compound, space group, system, theory, result
SrW2O6, C2/m, -, r²SCAN+U, W magnetic moment 0.45 Bohr magnetons
PtSr4O6, R-3c, free carriers (electrons), HSE06 + spin-orbit coupling, 900 K Seebeck coefficient when doped to 1e+18 carriers per cubic centimeter -828 μV K⁻¹; 900 K Seebeck coefficient when doped to 1e+19 carriers per cubic centimeter -630 μV K⁻¹; 900 K Seebeck coefficient when doped to 1e+20 carriers per cubic centimeter -432 μV K⁻¹; 900 K Seebeck coefficient when doped to 1e+21 carriers per cubic centimeter -231 μV K⁻¹
triclinic rubidium niobate, -, -, HSE06, calculated minimum direct energy gap 5.07 eV
Th3Pt4Al4, Immm, -, r²SCAN, ε2^inter(3 eV) 16; ε2^inter(5 eV) 7.9